Calculated properties

| compound | space group | system | functional | remark | result |
|---|---|---|---|---|---|
| tetragonal CsAgCl3 | I4/mmm, No. 139 | electrons | HSE06 + spin-orbit coupling | - | Seebeck coefficient at 900 K and a carrier concentration of 1e+18 cm⁻³ -11 μV/K; Seebeck coefficient at 900 K and a carrier concentration of 1e+19 cm⁻³ -11 μV/K; Seebeck coefficient at 900 K and a carrier concentration of 1e+20 cm⁻³ -12 μV/K; Seebeck coefficient at 900 K and a carrier concentration of 1e+21 cm⁻³ -13 μV/K |
| Na3BiO3 | I-43m | electrons | r²SCAN + spin-orbit coupling | The electrons are so heavy that they may hop rather than move in bands, which the calculation assumes | Seebeck coefficient at 900 K and a carrier concentration of 1e+18 cm⁻³ -774 μV/K; Seebeck coefficient at 900 K and a carrier concentration of 1e+19 cm⁻³ -576 μV/K; Seebeck coefficient at 900 K and a carrier concentration of 1e+20 cm⁻³ -377 μV/K; Seebeck coefficient at 900 K and a carrier concentration of 1e+21 cm⁻³ -175 μV/K |
| monoclinic CaNbF7 | P21/m, No. 11 | electrons | HSE06 + spin-orbit coupling | The electrons are so heavy that they may hop rather than move in bands, which the calculation assumes | Seebeck coefficient at 900 K and a carrier concentration of 1e+18 cm⁻³ -876 μV/K; Seebeck coefficient at 900 K and a carrier concentration of 1e+19 cm⁻³ -678 μV/K; Seebeck coefficient at 900 K and a carrier concentration of 1e+20 cm⁻³ -479 μV/K; Seebeck coefficient at 900 K and a carrier concentration of 1e+21 cm⁻³ -280 μV/K |
| kesterite-type Ag2ZnGeSe4 | - | electrons | r²SCAN + spin-orbit coupling | The undoped crystal's own electrons and holes change the coefficient by 10 μV/K or more up to 10¹⁸ per cm³ at 900 K, and the second set's often at heavier doping and lower temperature too. Those values hang on the gap, and on giving electrons and holes the same relaxation time. r2SCAN usually makes a gap too narrow. HSE06 gives these bands a gap of 1.23 eV | Seebeck coefficient at 900 K and a carrier concentration of 1e+18 cm⁻³ -314 μV/K; Seebeck coefficient at 900 K and a carrier concentration of 1e+19 cm⁻³ -179 μV/K; Seebeck coefficient at 900 K and a carrier concentration of 1e+20 cm⁻³ -81 μV/K |
| Se2S | C2 | electrons | HSE06 + spin-orbit coupling | - | Seebeck coefficient at 900 K and a carrier concentration of 1e+18 cm⁻³ -702 μV/K; Seebeck coefficient at 900 K and a carrier concentration of 1e+19 cm⁻³ -504 μV/K; Seebeck coefficient at 900 K and a carrier concentration of 1e+20 cm⁻³ -313 μV/K; Seebeck coefficient at 900 K and a carrier concentration of 1e+21 cm⁻³ -159 μV/K |
| beta-InSe | - | holes | HSE06 + spin-orbit coupling | - | Seebeck coefficient at 900 K and a carrier concentration of 1e+18 cm⁻³ 563 μV/K; Seebeck coefficient at 900 K and a carrier concentration of 1e+19 cm⁻³ 366 μV/K; Seebeck coefficient at 900 K and a carrier concentration of 1e+20 cm⁻³ 176 μV/K |
| monoclinic InSiS3 | C2/m, No. 12 | holes | r²SCAN + spin-orbit coupling | - | Seebeck coefficient at 900 K and a carrier concentration of 1e+18 cm⁻³ 779 μV/K; Seebeck coefficient at 900 K and a carrier concentration of 1e+19 cm⁻³ 580 μV/K; Seebeck coefficient at 900 K and a carrier concentration of 1e+20 cm⁻³ 382 μV/K; Seebeck coefficient at 900 K and a carrier concentration of 1e+21 cm⁻³ 184 μV/K |
| triclinic CdSnGeAsP | P1, No. 1 | electrons | r²SCAN + spin-orbit coupling | The undoped crystal's own electrons and holes change the coefficient by 10 μV/K or more up to 10²⁰ per cm³ at 300 K, up to 10²⁰ at 600 K and up to 10²⁰ at 900 K, and the second set's often at heavier doping and lower temperature too. Those values hang on the overlap, and on giving electrons and holes the same relaxation time. r2SCAN can close a real gap. HSE06 gives these bands a gap of 0.04 eV | Seebeck coefficient at 900 K and a carrier concentration of 1e+18 cm⁻³ -37 μV/K; Seebeck coefficient at 900 K and a carrier concentration of 1e+19 cm⁻³ -42 μV/K; Seebeck coefficient at 900 K and a carrier concentration of 1e+20 cm⁻³ -86 μV/K; Seebeck coefficient at 900 K and a carrier concentration of 1e+21 cm⁻³ -82 μV/K |
| CsVO3 | Pbcm | electrons | HSE06 + spin-orbit coupling | The electrons are so heavy that they may hop rather than move in bands, which the calculation assumes | Seebeck coefficient at 900 K and a carrier concentration of 1e+18 cm⁻³ -829 μV/K; Seebeck coefficient at 900 K and a carrier concentration of 1e+19 cm⁻³ -631 μV/K; Seebeck coefficient at 900 K and a carrier concentration of 1e+20 cm⁻³ -432 μV/K; Seebeck coefficient at 900 K and a carrier concentration of 1e+21 cm⁻³ -230 μV/K |
| NaYO2 | C2/c | electrons | r²SCAN + spin-orbit coupling | - | Seebeck coefficient at 900 K and a carrier concentration of 1e+18 cm⁻³ -728 μV/K; Seebeck coefficient at 900 K and a carrier concentration of 1e+19 cm⁻³ -529 μV/K; Seebeck coefficient at 900 K and a carrier concentration of 1e+20 cm⁻³ -333 μV/K; Seebeck coefficient at 900 K and a carrier concentration of 1e+21 cm⁻³ -150 μV/K |
| CaB2O4 | Pbcn | electrons | HSE06 + spin-orbit coupling | - | Seebeck coefficient at 900 K and a carrier concentration of 1e+18 cm⁻³ -557 μV/K; Seebeck coefficient at 900 K and a carrier concentration of 1e+19 cm⁻³ -360 μV/K; Seebeck coefficient at 900 K and a carrier concentration of 1e+20 cm⁻³ -175 μV/K |
| monoclinic K2TeCl6 | P21/c, No. 14 | electrons | r²SCAN + spin-orbit coupling | - | Seebeck coefficient at 900 K and a carrier concentration of 1e+18 cm⁻³ -719 μV/K; Seebeck coefficient at 900 K and a carrier concentration of 1e+19 cm⁻³ -520 μV/K; Seebeck coefficient at 900 K and a carrier concentration of 1e+20 cm⁻³ -323 μV/K; Seebeck coefficient at 900 K and a carrier concentration of 1e+21 cm⁻³ -126 μV/K |